Computed values

r²SCAN+U and HSE06 run on nickel cobalt cyclotetraphosphate (C2/c, #15) finished: highest polar longitudinal frequency = 1371 cm-1
DFT-r2SCAN run on Sr2ZnO3 (Pnma, #62) finished: highest polar longitudinal frequency = 550 cm-1
DFT-r2SCAN run on ordered Ba0.5Sr0.5ZnF4 (I-4, #82) finished: highest polar longitudinal frequency = 502 cm-1
r²SCAN and r²SCAN+rVV10 run on BaCa2SbAs (P4mm, #99) finished: highest polar longitudinal frequency = 286 cm-1
DFT-r2SCAN run on AuScSnS3 (Pnma, #62) finished: highest polar longitudinal frequency = 376 cm-1
r²SCAN and r²SCAN+rVV10 run on CsLaZnTe3 (Cmcm, #63) finished: highest polar longitudinal frequency = 194 cm-1
r²SCAN+U and HSE06 run on CaNi3(CO3)4 (R32, #155) finished: highest polar longitudinal frequency = 1614 cm-1
DFT-r2SCAN run on NASICON-type sodium titanium phosphate finished: highest polar longitudinal frequency = 1247 cm-1
r²SCAN and r²SCAN+rVV10 run on Cu2BeSiTe4 (I-42m, #121) finished: highest polar longitudinal frequency = 475 cm-1
r²SCAN+U and HSE06 run on AlMoO(PO4)2 (P4/ncc, #130) finished: highest polar longitudinal frequency = 1242 cm-1
DFT-r2SCAN run on ScVCo2Sb2 (Pmn21, #31) finished: highest polar longitudinal frequency = 336 cm-1
r²SCAN and r²SCAN+rVV10 run on Y6PdBr10 (P-1, #2) finished: highest polar longitudinal frequency = 234 cm-1
DFT-r2SCAN run on CuInZrSe3 (Cmcm, #63) finished: highest polar longitudinal frequency = 244 cm-1
PBEsol+U run on GdVO3 (Pnma) finished: highest polar longitudinal frequency = 652 cm-1
DFT-r2SCAN run on AgBi(SeO4)2 (I-4, #82) finished: highest polar longitudinal frequency = 880 cm-1
DFT-r2SCAN run on CaLa2ZrO6 (R-3, #148) finished: highest polar longitudinal frequency = 639 cm-1